When CsCl-type SiRu in Pm-3m is calculated with GGA-PBE, the cell volume (2 atoms) is 25.40 Å³. We ran HSE on TaAu4 in I4/m and found that its volume of the conventional unit cell is 172.5 Å³, its number of formula units Z is 2 and its volume per atom is 17.25 Å³. When BeB2C2 in Pmmn is calculated with r²SCAN+rVV10, the unit-cell volume (20 atoms) is 154.8 Å³ and the volume per atom is 7.740 Å³. We ran revTPSS on rutile-type ruthenium(IV) oxide and found that its volume of the unit cell is 62.88 Å³, its number of atoms in the cell is 6 and its volume per atom is 10.48 Å³. When VCo2Pt in P4/mmm is calculated with r²SCAN-L (remark: doubtful), the unit cell volume is 49.43 Å³, the number of atoms in the cell is 4 and the volume per atom is 12.36 Å³. When CdAgTlS2 in P2/c is calculated with HSE, the cell volume is 273.7 Å³ and the number of atoms in the cell is 10. When CoRu5Nb2 in Pmmm is calculated with PET-OMat-S (machine-learned potential), the unit cell volume is 115.3 Å³ and the number of formula units Z is 1. When baddeleyite-type NbON in P21/c is calculated with r²SCANh, the cell volume V is 127.4 Å³ and the number of formula units Z is 4.